DFT results

Task: estimate the HSE06 result for KSeTl (space group P4/nmm, no. 129).
Answer: unit cell volume (6 atoms) 208.2 Å³

Q: What does PET-OMAD-S (machine-learned potential) give for Ga5Sn (space group Cmmm)?
A: The volume of the unit cell (Z = 2) is 232.1 Å³ and the volume per atom is 19.35 Å³.

Q: What does SevenNet-0 (machine-learned potential) give for CsF6PRb2 (space group R3, no. 146)?
A: The unit-cell volume (hexagonal axes, 30 atoms) is 643.6 Å³ and the volume per atom is 21.45 Å³.

Task: estimate the PBEsol result for CsK5S6 (space group Amm2, no. 38).
Answer: conventional cell volume (Z = 2) 745.2 Å³